Simulation summary

r2SCAN gives rock-salt magnesium sulphide [Fm-3m] (600 K) a median mean free path Λ of thermal energy carriers of 7.5 nm, a median heat-carrier speed of 4.1 km s⁻¹ and a median lifetime of heat-carrying phonons of 2.0 ps.
r2SCAN + spin-orbit coupling predicts that holes in MgHgSi2As4 [I-4] (remark: The undoped crystal's own electrons and holes change the coefficient by 10 μV/K or more up to 10¹⁸ per cm³ at 900 K, and the second set's often at heavier doping and lower temperature too. Those values hang on the gap, and on giving electrons and holes the same relaxation time. r2SCAN usually makes a gap too narrow. HSE06 gives these bands a gap of 1.46 eV) has a Seebeck coefficient (1e+18 cm⁻³ doping, 300 K) of 449 uV/K, a Seebeck coefficient (1e+19 cm⁻³ doping, 300 K) of 272 uV/K, a Seebeck coefficient (1e+20 cm⁻³ doping, 300 K) of 156 uV/K and a Seebeck coefficient (1e+21 cm⁻³ doping, 300 K) of 80 uV/K.
r2SCAN+U gives Fe2Cr3O12 [P21/c] a shear modulus μ of 30 GPa and a Young's modulus of 66 GPa.
r2SCAN predicts that Co5NbTi6 [Immm] has a number of electrons in occupied 3d states per Ti atom of 2.9, a centre of gravity of the occupied Ti 3d states with respect to the Fermi energy of -2.00 eV, a number of electrons in occupied 4d states per Nb atom of 4.8, a centre of gravity of the occupied Nb 4d states with respect to the Fermi energy of -1.59 eV, a number of electrons in occupied 3d states per Co atom of 7.8 and a centre of gravity of the occupied Co 3d states with respect to the Fermi energy of -2.39 eV.
r2SCAN gives CoSn3Y3 [C2/m] a shear modulus μ of 41.9 GPa, a Young's modulus of 106 GPa, a Poisson's ratio of 0.26, a density of 6.54 g/cm^3, an inverse volume compressibility of 73.4 GPa and an elastic anisotropy (universal index) of 0.58.
r2SCAN predicts that Cu2Pt2Zr [C2/m] has an ε_1 at 633 nm of 4.4 and an Im(ε) at 633 nm of 22.
r2SCAN predicts that Cu6NiSn [Pmmn] has a density of 9.16 g/cm^3, an E_compound − E_competing phases of 32 meV atom⁻¹, an energy of cohesion of 3.93 eV/atom and a DOS at the Fermi level of 0.34 per eV per atom.
r2SCAN gives MgRh5 [Cm] a volume magnetization μ_0M of 0.087 T and a Fermi-level spin polarization of 5 %.
PBEsol gives AlIn3P2Sb2 [P3m1] (under biaxial strain of +1% in the (10-10) plane, other dimensions fixed) an E(ε) − E(0) of 2.161 meV atom⁻¹ and an average in-plane normal stress (+ tensile, − compressive) of 1.228 GPa.
LDA predicts that CdClF2In [P4mm] has a volume per atom of 21 A^3/atom.
HSE06 gives silicon oxide phosphate (Si5O(PO4)6) [R-3] a calculated lowest direct bandgap of 7.89 eV.
r2SCAN predicts that B6Co20Mn3 [Fm-3m] (remark: without LO-TO splitting) has a highest-frequency Γ mode without LO–TO splitting of 571 cm-1.
r2SCAN predicts that BFe4La [P6/mmm] has a number of electrons in occupied 2p states per B atom of 2.8 and a centre of gravity of the occupied B 2p states with respect to the Fermi energy of -3.62 eV.
PBEsol predicts that LaFe2Sn [P63/mmc] has a mean density of states in a window of roughly ±0.2 eV centred on E_F of 0.977 states/eV per atom, a spin polarization around the Fermi energy of -18.76 %, a largest local spin magnetic moment μ_spin of 1.848 μB, a MCA energy (positive for easy-axis anisotropy) of 0.256 meV atom⁻¹, a uniaxial magnetocrystalline anisotropy constant K_u (positive for easy axis) of 1.988 MJ/m³ and an orbital moment m_orb of the most strongly magnetic element of 0.054 μB.
r2SCAN gives B3BaIr5 [Fmmm] a density of 13.49 g/cm^3, an E_compound − E_competing phases of 28 meV atom⁻¹, an energy of cohesion of 6.63 eV/atom and a DOS at the Fermi level of 0.37 per eV per atom.
r2SCAN predicts that CrCuS4Zr [Imma] has a zz component of the Cu electric-field-gradient tensor in its principal axis system of -2.20 ×10²¹ V/m², an electric field gradient asymmetry η at the copper nucleus of 0.73, a modulus of the copper nuclear quadrupole coupling e²Qq/h of 11.7 MHz, a highest ν_NQR(Cu) of 6.36 MHz, a zz component of the Cr electric-field-gradient tensor in its principal axis system of -1.24 ×10²¹ V/m² and an electric field gradient asymmetry η at the chromium nucleus of 0.65.
r2SCAN gives AlCu4In3Se8 [P1] an average QTAIM atomic volume of Cu of 15.6 Å3, an average QTAIM atomic volume of In of 21.0 Å3, an average QTAIM atomic volume of Al of 6.7 Å3 and an average QTAIM atomic volume of Se of 31.1 Å3.
r2SCAN gives Au2InMg [Pm] a closest Au–In contact distance of 2.74 Å, a minimum Au–Au interatomic distance of 2.84 Å and a closest Mg–Au contact distance of 2.84 Å.
r2SCAN predicts that Ga2Pd2SrY [P-3m1] has a D(E_F) of 0.59 per eV per atom.
r2SCAN+U predicts that MnO12P4 [P21] has an opposite-spin valence band edge below the VBM of 0.07 eV and a spin splitting between the conduction band edges of 0.94 eV.
r2SCAN predicts that the (11-20) face of gallium trifluoride (GaF3) [R-3c] (terminated by a half layer of F over a half layer of F and F, from the bulk band edges) has an E_vac − E_VBM of 12.3 eV.
r2SCAN gives the (011) face of Mo3TcV4 [Pmmm] a specific surface energy of 3.0 J m⁻².
r2SCAN gives BaGd2O5Pd [P4/mbm] a separation of the two highest valence bands in the VBM spin channel of 0.00 eV.
r2SCAN+U+rVV10 predicts that ungemachite (K3Na8Fe(NO3)2(SO4)6·6H2O) has a sliding energy barrier of 68.13 meV/Å^2 and an interlayer sliding barrier (at the harder gap if there are two) of 68.13 meV/Å^2.
PBEsol gives Co3MoRu6 [P3m1] ((10-10)-plane biaxial strain: +1%) a mean density of states in a window of roughly ±0.2 eV centred on E_F of 1.020 states/eV per atom, a spin polarization around the Fermi energy of -7.83 %, a largest local spin magnetic moment μ_spin of 1.472 μB, an E(ε) − E(0) of 4.426 meV atom⁻¹ and an average in-plane normal stress (+ tensile, − compressive) of 5.297 GPa.
r2SCAN+rVV10 gives RbI3 [Pnma] a hydrostatic pressure coefficient of the energy gap of -86.4 meV/GPa, a calculated volume deformation potential of the band gap a_V of 1.00 eV, a calculated slope of the minimum direct gap vs. ln(V/V_0) of 0.93 eV and an inverse volume compressibility of 11.6 GPa.
r2SCAN gives Cu2S3Si [Cmc21] a shear modulus μ of 40 GPa and a Young's modulus of 104 GPa.
r2SCAN+rVV10 gives the KTaO3(110)/V(110) interface (remark: the interface didn't stay intact; this method failed a lab check: a work of adhesion's change between two substrates) an interfacial cleavage energy of 2.45 J m⁻², a work of adhesion (capped at twice the metal surface energy) of 2.45 J m⁻² and an equilibrium contact angle of 99 degrees.
r2SCAN predicts that Rb2HAsO4·6H2O [Cc] has an E_f of -1.3 eV/atom.
r2SCAN gives vanadium diantimonide (VSb2) [Fddd] a maximum ρλ over the transport axes of 194 ×10⁻¹⁶ Ω m².
r2SCAN+rVV10 with HSE06 band edges gives antisite sulfur on the tellurium sublattice in Ga2S2Te [I41md] (remark: further charges may be stable) an unpaired electron count at charge +1 of 1 and an unpaired electron count at charge 0 of 0.00.
r2SCAN+rVV10 with HSE06 band edges predicts that tetragonal Ba2ZrO4(001)/trigonal Te(10-10) has a VBO (film − the substrate) of -1.66 eV and a CBO (film − the substrate) of 2.53 eV.